Calculated properties

r2SCAN meta-GGA run on MgZnIn2 [P4/mmm] finished: PDOS(EF) of zinc 3d orbitals per eV per atom of Zn = 0.008, PDOS(EF) of indium 5s orbitals per eV per atom of In = 0.11, PDOS(EF) of indium 5p orbitals per eV per atom of In = 0.36
r2SCAN+rVV10 run on K2SnAs2 [Ibam] finished: computed Eg^dir (with SOC) = 1.36 eV